Compound & Space group & Method & Result \\
\hline
tetragonal CoPd4Cu & P4/mmm, no. 123 & r²SCAN & convex hull distance ΔE_hull 5 meV atom⁻¹; energy of cohesion 4.22 eV per atom; DOS at EF 0.76 per eV per atom; band-structure Sommerfeld coefficient γ_band 10.74 mJ/(mol K²); mass density 10.99 g/cm3 \\
triclinic CoNiPt2 & P-1, no. 2 & PBEsol+DMFT & coefficient of the T-linear term in the electronic heat capacity 71.24 mJ/(mol K²) \\